First-principles data

## Mg2ScCu9 (C2/m), neutral Cu vacancy (site 3 of 3), 36-atom cell
rMS-RPBEl results
electronic density of states near the Fermi level (within about 0.4 eV): 0.453 states/eV per atom